| formula | symmetry | method | result |
|---|---|---|---|
| ZnGeTe<sub>2</sub> | P4/mmm, tetragonal | r²SCAN | cell volume (4 atoms) 99.47 Å³ |
| Cu<sub>2</sub>ZnCl<sub>4</sub> | P-42m, tetragonal | PET-OMat-S (machine-learned potential) | cell volume V (7 atoms) 156.2 Å³; volume per atom 22.32 Å³ |
| RuZn<sub>2</sub>Pd | Cmmm, orthorhombic | r²SCAN | volume of the conventional unit cell (Z = 2) 108.9 Å³ |
| L10 CoPt | P4/mmm | MACE-MPA-0 (machine-learned potential) | unit-cell volume 27.05 Å³; number of atoms in the cell 2 |
| Ti<sub>2</sub>PdPtSn<sub>2</sub> | Pm, monoclinic | r²SCAN | unit cell volume 472.1 Å³; number of atoms in the cell 24 |
| SnCd<sub>3</sub>STe<sub>3</sub> | Pm, monoclinic | r²SCAN | unit-cell volume (8 atoms) 223.0 Å³; volume per atom 27.87 Å³ |
| K<sub>2</sub>TaNbO<sub>6</sub> | Pmm2, orthorhombic | GGA-PBE | conventional cell volume 132.6 Å³; number of atoms in the cell 10 |
| HgSn<sub>2</sub> | Fm-3m, cubic | r²SCAN | unit cell volume (12 atoms) 345.2 Å³; volume per atom 28.76 Å³ |
| TiInP<sub>2</sub> | P4/mmm, tetragonal | LDA | unit cell volume (Z = 1) 70.57 Å³ |
| ScMnAl<sub>8</sub> | Amm2, orthorhombic | r²SCAN | unit-cell volume 321.6 Å³; number of formula units Z 2 |
| ScAlSi<sub>2</sub>O<sub>7</sub> | C2, monoclinic | GGA-PBEsol | cell volume (22 atoms) 230.5 Å³; volume per atom 10.48 Å³ |
| Zr<sub>4</sub>Ru<sub>2</sub>NiGa | R-3m, rhombohedral | PET-MAD-S 1.6 (machine-learned potential) | volume of the unit cell (hexagonal axes, 24 atoms) 419.1 Å³ |